{"compound": "hexagonal CaCd2Sb2", "space_group": "P63/mmc, No. 194", "method": "r2SCAN+rVV10", "cell volume V (10 atoms) [Å³]": 290.2, "volume per atom [Å³]": 29.02}
{"compound": "K2NiF4", "space_group": "I4/mmm", "method": "GGA-PBEsol", "remark": "not the ground state", "cell volume V (Z = 2) [Å³]": 207.7}
{"compound": "TiCoGe", "space_group": "Pnma", "method": "GGA-PBEsol", "cell volume V (Z = 4) [Å³]": 160.3, "volume per atom [Å³]": 13.36}
{"compound": "orthorhombic Mg2Hg2TeSe3", "space_group": "Fmm2, No. 42", "method": "PET-MAD-S 1.6 (machine-learned potential)", "cell volume V [Å³]": 945.9, "number of formula units Z": 4, "volume per atom [Å³]": 29.56}